{"formula": "Y2BiO2", "sg": "No. 139", "case": "+1.5% uniaxial strain parallel to [100]", "xc": "mBEEF", "remark": "doubtful", "energy relative to the unstrained structure [meV per atom]": 0.656}
{"formula": "In2B2Al3As7", "sg": "R3m", "case": "-3% biaxial strain in the (0001) plane", "xc": "LDA", "energy relative to the unstrained structure [meV per atom]": 19.31, "average in-plane normal stress (+ tensile, − compressive) [GPa]": -4.989}
{"formula": "Ca3GaO", "sg": "No. 221", "case": "+1.6% equibiaxial strain in (001)", "xc": "PBEsol", "remark": "doubtful: the k-mesh, or the interpolation on it, may be too coarse", "energy relative to the unstrained structure [meV per atom]": 3.098, "average in-plane normal stress (+ tensile, − compressive) [GPa]": 1.313}
{"formula": "SO2", "sg": "No. 41", "case": "uniaxial [100] strain of +1.6%, laterally clamped", "xc": "PET-OMat-S+D3(BJ) (machine-learned potential)", "energy relative to the unstrained structure [meV per atom]": 0.259, "uniaxial stress σ (positive in tension) [GPa]": 0.288}
{"formula": "CsRbNa2Ti2O6", "sg": "Amm2", "case": "+3.6% uniaxial strain along [100]", "xc": "PBEsol", "energy relative to the unstrained structure [meV per atom]": 11.60, "uniaxial stress σ (positive in tension) [GPa]": 6.769}
{"formula": "MgBiO3", "sg": "No. 148", "case": "+2% equibiaxial strain in (10-10)", "xc": "MACE-MPA-0 (machine-learned potential)", "energy relative to the unstrained structure [meV per atom]": 7.533, "average in-plane normal stress (+ tensile, − compressive) [GPa]": 4.243}
{"formula": "Cr3GaC2", "sg": "No. 194", "case": "+0.5% uniaxial strain parallel to [11-20]", "xc": "PET-OMat-S (machine-learned potential)", "energy relative to the unstrained structure [meV per atom]": 0.220, "uniaxial stress σ (positive in tension) [GPa]": 1.326}
{"formula": "Pd2AuMg", "sg": "P42/mmc", "case": "+1% uniaxial strain along [110]", "xc": "EAM (force field)", "energy relative to the unstrained structure [meV per atom]": 0.367, "uniaxial stress σ (positive in tension) [GPa]": 0.731}